HfPdGe₂ in No. 123 by HISS => volume of the conventional unit cell (4 atoms) 66.28 Å³
thortveitite-type Sc₂Ge₂O₇ by r²SCAN+rVV10 => volume of the conventional unit cell 272.1 Å³, number of formula units Z 2
NaLiPu₂Br₈ in No. 10 by r²SCAN+rVV10 => volume of the conventional unit cell 379.4 Å³, number of formula units Z 1, volume per atom 31.62 Å³
WTeSe in P-3m1 by r²SCAN+rVV10 => volume of the conventional unit cell 277.4 Å³, number of formula units Z 4